| compound | symmetry | case | functional | remark | maximum power factor per unit relaxation time (PF/τ) at 300 K [×10¹⁰ W/(m K² s)] | maximum power factor per unit relaxation time (PF/τ) at 600 K [×10¹⁰ W/(m K² s)] | maximum power factor per unit relaxation time (PF/τ) at 900 K [×10¹⁰ W/(m K² s)] |
|---|---|---|---|---|---|---|---|
| rhombohedral WLa₆O₁₂ | R3̄ | n-type conduction | HSE06 + spin-orbit coupling | The electrons are so heavy that they may hop rather than move in bands, which the calculation assumes | 3.4 | 2.3 | 1.7 |